## Y5Pb3 (P63/mcm, no. 193)
r²SCAN results
field gradient Vzz (Pb): 24.5 ×10²¹ V/m²
field gradient's asymmetry (Pb): 0.01

## CaLaMgAl2Si3O12(OH) (P21/m)
r²SCAN results
electrons per atom (filled shells, La 5d): 1.1
band centre from the valence band top (filled shells, La 5d): -2.75 eV
electrons per atom (filled shells, La 4f): 0.2
band centre from the valence band top (filled shells, La 4f): -1.78 eV
electrons per atom (filled shells, Al 3p): 0.7
band centre from the valence band top (filled shells, Al 3p): -4.14 eV

## LaSn (Cmcm, no. 63), 119Sn Mössbauer spectroscopy
r²SCAN results
isomer shift against CaSnO3 or SnO2 (Sn): 1.97 mm/s
quadrupole splitting (Sn): 1.27 mm/s
field gradient Vzz (Sn): -15.3 ×10²¹ V/m²
field gradient's asymmetry (Sn): 0.18

## WNbGeSi3 (P4/mmm, no. 123)
HSE results
density of states within about 0.4 eV of the Fermi level: 0.197 states/eV per atom

## B2NP (P-4m2, no. 115)
r²SCAN results
mean electron effective mass: 0.32 electron masses

## ordered ScTa0.5Nb0.5Ge (P-4m2, no. 115)
r²SCAN results
states at Fermi level with spin-orbit coupling: 0.45 per eV per atom

## C20H8CoN6S8 (P-1, no. 2)
r2SCAN+rVV10 results
magnetisation: 0.020 T

## Ag3Cu (R-3m, no. 166)
GGA-PBEsol results
elastic constant C13: 91.01 GPa
elastic constant C33: 201.1 GPa
elastic constant C44: 34.61 GPa
Poisson's ratio (Hill average): 0.366
longitudinal speed of sound in a polycrystal: 4.125 km/s
transverse speed of sound in a polycrystal: 1.897 km/s

## RbDyZnTe3 (Cmcm, no. 63)
r2SCAN+rVV10 results
distance to the next valence band: 0.11 eV

## Cu4In3Bi (C2/m, no. 12)
r²SCAN results
density: 8.745 g/cm³
mean distance to the nearest neighbour: 2.608 Å
lattice constant a: 10.05 Å
lattice constant b: 8.378 Å
lattice constant c: 8.846 Å
β of the conventional cell: 124.5 °

## stannite-type Cu2HgGeS4
r²SCAN results
elastic constant (C11): 103 GPa
elastic constant (C12): 67.2 GPa
elastic constant (C13): 64.4 GPa
elastic constant (C33): 96.0 GPa
elastic constant (C44): 38.5 GPa
elastic constant (C66): 44.6 GPa

## Ta3Ru (Fm-3m, no. 225), neutral Ta vacancy defect (v(Ta)) (next to 4 Ru and 4 Ta), 32-site supercell, μ_Ru at the Ru-rich limit
HSE results
remark: doubtful: it includes the strain energy of another functional's geometry
formation energy: 3.9 eV

## indium beta-alumina (InAl11O17), (10-10) face, outermost layer In (out of InAl6O3), subsurface a half-occupied layer of O, Al6O3 (out of InAl6O3) and 2 O, from the bulk band edges
r²SCAN results
surface ionization energy: 5.6 eV

## LaFeCN (P4/nmm)
r²SCAN results
shear modulus: 81.0 GPa
Young's modulus: 209 GPa
Poisson ratio: 0.29
density: 7.22 g/cm³
hydrostatic bulk modulus: 163 GPa
universal anisotropy index: 1.7

## single-layer ZrNCl/Cu (111)
r2SCAN+rVV10 results
unrelaxed work of separation: 0.354 J/m²
spacing: 3.03 Å
work function of the contact: 5.01 eV
change of vacuum level on adding the sheet: -0.264 eV

## AlGaSb (Al fraction 0.125)–InAlSb (In fraction 0.125) heterointerface grown on GaSb(001)
HSE06 + spin-orbit coupling results
electron barrier from the first layer into the second: 0.361 eV
hole barrier from the first layer into the second: 0.275 eV
calculated first layer's gap: 0.716 eV
calculated second layer's gap: 1.352 eV

## Sr2NiRuO6 (Fm-3m)
r2SCAN+U results
elastic constant (C11): 243 GPa
elastic constant (C12): 110 GPa
elastic constant (C44): 78.7 GPa

## ScNiGa (P-62m), on the lattice of ScPdGa
LDA results
density of states within about 0.2 eV of the Fermi level: 0.811 states/eV per atom

## In2Sn2O7 (Fd-3m, no. 227), electrons in the conduction band
r2SCAN + spin-orbit coupling results
Seebeck coefficient at 900 K (doping 1e+18 per cm³): -422 μV/K
Seebeck coefficient at 900 K (doping 1e+19 per cm³): -233 μV/K
Seebeck coefficient at 900 K (doping 1e+20 per cm³): -84 μV/K

## C18H18N8NiO2 (P-1)
r2SCAN+rVV10 shifted to the HSE06 gap results
refractive index at 589 nm (at 29° from c): 1.70
refractive index at 589 nm (at 20° from b): 1.73
refractive index at 589 nm (at 44° from a): 1.83

## K3LiP2O7 (C2221), electrons
r2SCAN + spin-orbit coupling results
Seebeck coefficient at 900 K (doping 1e+18 per cm³): -553 μV/K
Seebeck coefficient at 900 K (doping 1e+19 per cm³): -356 μV/K
Seebeck coefficient at 900 K (doping 1e+20 per cm³): -172 μV/K

## C7H8O2Te (P-1, no. 2), at 2 GPa
HISS+SOC results
mean electron effective mass: 1.61 electron masses

## BaPtRuO6 (P312, no. 149)
r²SCAN results
nearest neighbours (Ru–O): 1.93 Å
nearest neighbours (Pt–O): 1.98 Å
nearest neighbours (Ba–O): 2.67 Å

## hexagonal YGa2 (10-11) grown on perovskite YScO3 (001)
r2SCAN+rVV10 results
remark: this method failed a lab check: work of separation
work of separation: 1.43 J/m²

## Ca5MgSe6 (C2/m, no. 12), calculated at 600 K
r2SCAN+rVV10 results
lattice thermal conductivity: 3.2 W/(m K)
isotopically pure lattice thermal conductivity: 3.2 W/(m K)
lattice thermal conductivity in 100 nm grains: 2.4 W/(m K)
lattice thermal diffusivity: 1.9 mm²/s
isochoric heat capacity: 1.64 MJ/(m³ K)
heat capacity weighted anharmonic linewidth percent of frequency: 5.1

## Mg4RhPtSi2 (P-6m2, no. 187)
r²SCAN results
permittivity at 633 nm (ε1): 6.0
permittivity at 633 nm (ε2): 15

## Zr6PtSb2 (P-62m, no. 189)
PBEsol + spin-orbit coupling results
resistivity rise at 300 K: 0.36 % per K
resistivity at 77 K: 7.6 μΩ cm
resistivity of 8nm wire along best of three axes at 300 K: 25 μΩ cm
current weighted mean free path at 300 K: 4.3 nm
Drude lifetime at 300 K: 11 fs
electronic thermal conductivity by Wiedemann Franz at 300 K: 16 W/(m K)

## YbCrMnP2 (I-4m2, no. 119)
r²SCAN results
band centre from the Fermi level (filled shells, Mn 3d): -3.15 eV
electrons per atom (filled shells, P 3p): 3.8
band centre from the Fermi level (filled shells, P 3p): -4.18 eV

## CrSeBr (C2/m, no. 12), all spins aligned parallel
rVV10 results
lattice constant a: 13.54 Å
lattice constant b: 3.658 Å
lattice constant c: 6.478 Å
density: 4.927 g/cm³
mean distance to the nearest neighbour: 2.547 Å

## Ta3Cu (Cmmm, no. 65)
r²SCAN results
electrons per atom (filled shells, Ta 5d): 4.1
band centre from the Fermi level (filled shells, Ta 5d): -1.94 eV
electrons per atom (filled shells, Cu 3d): 9.6
band centre from the Fermi level (filled shells, Cu 3d): -3.51 eV

## MnP-type PdGe (Pnma, no. 62)
r²SCAN results
field gradient Vzz (Ge): -6.62 ×10²¹ V/m²
field gradient's asymmetry (Ge): 0.33
quadrupole coupling size (Ge): 31.4 MHz
highest NQR line (Ge): 5.18 MHz

## CrNbO4 (C2/m, no. 12)
r2SCAN+U results
energy above hull: 39 meV/atom
density: 4.67 g/cm³